## chalcopyrite CuFeSe<sub>2</sub>
r²SCAN+rVV10 results
unit cell volume (16 atoms): 332.8 Å³